Pb6S2SeTe3 in C2/m (+1.5% biaxial strain in the (001) plane, other dimensions held) was studied in MN12-SX, where its onset of strong absorption (10 per μm) equals 2.037 eV, its reflectance at 589 nm equals 48.85 %, its refractive index at 589 nm equals 5.567, its extinction coefficient at 589 nm equals 0.636, its refractive index at 193 nm equals 0.779 and its extinction coefficient at 193 nm equals 1.577.